compound & space group & case & theory & remark & static permittivity & expt. \\
\hline
Al$_4$SbAs$_2$P & P$\bar{4}$2m, #111 & - & PBE & doubtful & 12.2 & - \\
lithium niobium sulfide (LiNbS$_2$) & R3m, #160 & - & r2SCAN & - & 15.4 & - \\
zirconium oxide (ZrO$_2$) & P4$_2$/nmc, #137 & -3.6% (110) biaxial strain, out-of-plane dimension fixed & PBE & - & 35.3 & unstrained ZrO2 (tetragonal, P42/nmc): static permittivity = 26 (ceramic, 298 K, at 100 kHz) \\
alpha-AlLiO$_2$ & - & - & PBEsol & - & 11.2 & - \\
AuC$_4$N$_3$ & P2$_1$/m, #11 & - & r2SCAN+D4 & - & 4.8 & - \\
lithium scandium cadmium phosphide (LiScCdP$_2$) & P3m1, #156 & - & r2SCAN+rVV10 & - & 26.5 & - \\
barium rhenium oxide (BaRe$_2$O$_8$) & I4/m, #87 & - & r2SCAN & - & 4.5 & - \\
thorium zirconium oxide (ThZr$_2$O$_6$) & P$\bar{3}$1m, #162 & - & r2SCAN & - & 25.2 & - \\
ordered Sn$_{0.5}$Si$_{0.5}$C & P$\bar{4}$m2, #115 & (100) plane strained biaxially by +0.5% & PBEsol & - & 12.4 & - \\
MoO3 & P21 & - & HSE06+D3 & - & 17.1 & MoO3 (phase not stated): static permittivity = 12 (77 K, at 10 kHz) \\
zincblende GaN & F$\bar{4}$3m, #216 & (001) plane strained biaxially by +1.5% & r2SCAN+D4 & - & 10.0 & unstrained GaN (zincblende, F-43m): static permittivity = 9.4 (300 K) \\
magnesium cadmium zinc sulfide (Mg$_2$CdZnS$_4$) & R$\bar{3}$m, #166 & - & PBEsol & - & 26.5 & - \\